compound & space group & theory & remark & photon energy at which the direct absorption coefficient reaches 1 μm⁻¹ [eV] & calculated excess of the optical onset over the energy gap [eV] & photon energy at which the direct absorption coefficient reaches 10 μm⁻¹ [eV] & direct absorption coefficient at 589 nm [per μm] & photovoltaic efficiency limit of a 0.5 μm film from direct optical transitions [%] \\
\hline
C$_{16}$H$_{14}$Cl$_{2}$O$_{3}$ & P2$_{1}$, no. 4 & r2SCAN+rVV10 shifted to the HSE06 gap & - & 3.33 & 0.00 & 3.38 & 0.00 & 2.1 \\
zinc tantalate & P4$_{2}$/mnm, no. 136 & r2SCAN shifted to the HSE06 gap & - & 4.82 & 0.31 & 5.02 & 0.00 & 0.0 \\
BaZn$_{2}$O$_{3}$ & Immm, no. 71 & r2SCAN shifted to the HSE06 gap & - & 3.76 & 0.60 & 4.85 & 0.00 & 0.3 \\
KInUCl6 & P-31c & r2SCAN+U shifted to the HSE06 gap & - & 3.00 & 0.07 & 5.44 & 0.00 & 2.6 \\
KReO2F4 & P-421m & r2SCAN+rVV10 shifted to the HSE06 gap & - & 5.10 & 0.01 & 6.06 & 0.00 & 0.0 \\
InCrUO$_{6}$ & P$\bar{3}$1c, no. 163 & r2SCAN+U shifted to the HSE06 gap & - & 3.23 & 0.38 & 3.39 & 0.00 & 3.8 \\
Sr2CdNpO6 & P21/c & r2SCAN shifted to the HSE06 gap & - & 4.43 & 0.63 & 4.70 & 0.00 & 0.0 \\
RaCoF$_{6}$ & C2/m, no. 12 & r2SCAN+U shifted to the HSE06 gap & - & 4.20 & 0.39 & 4.80 & 0.00 & 0.0 \\
RbCr(C2O4)2·2H2O & C2/m & r2SCAN+U shifted to the HSE06 gap & - & 5.30 & 0.31 & 5.54 & 0.00 & 0.0 \\
Rb$_{2}$Ca(SeO$_{3}$)$_{2}$ & R$\bar{3}$m, no. 166 & r2SCAN shifted to the HSE06 gap & - & 5.95 & 0.07 & 5.98 & 0.00 & 0.0 \\
TlErSnCl$_{6}$ & P312, no. 149 & r2SCAN+rVV10 shifted to the HSE06 gap & 4f levels left out & 4.56 & 0.03 & 4.67 & 0.00 & 0.0 \\
Ba$_{5}$Dy$_{8}$Zn$_{4}$O$_{21}$ & I4/m, no. 87 & r2SCAN shifted to the HSE06 gap & 4f levels left out & 5.41 & 0.55 & 5.96 & 0.00 & 0.0 \\
calcium triflate & R$\bar{3}$, no. 148 & r2SCAN+rVV10 shifted to the HSE06 gap & - & 9.16 & 0.60 & 9.33 & 0.00 & 0.0 \\
Na(NH$_{3}$)$_{2}$Br & C2/c, no. 15 & r2SCAN+rVV10 shifted to the HSE06 gap & - & 5.45 & 0.16 & 6.10 & 0.00 & 0.0 \\
barium hydroxide iodide & Pnma, no. 62 & r2SCAN+rVV10 shifted to the HSE06 gap & - & 5.33 & 0.06 & 5.69 & 0.00 & 0.0 \\
K2SnCl4F2 & C2/m & r2SCAN+rVV10 shifted to the HSE06 gap & - & 5.35 & 0.66 & 5.76 & 0.00 & 0.0 \\